Calculations on Bi2SnSe4 (R-3m) with strained cells' levels (r2SCAN, without spin-orbit coupling) yield a holes' deformation potential of 5.3 eV.
With strained cells' levels (r2SCAN, without spin-orbit coupling), we obtain for CdCu$_2$SiSe$_2$S$_2$ (C2, no. 5) a holes' deformation potential of 1.2 eV.
With strained cells' levels (r2SCAN, without spin-orbit coupling), we obtain for LiZr2N3 (Cmcm) a holes' deformation potential of 2.7 eV.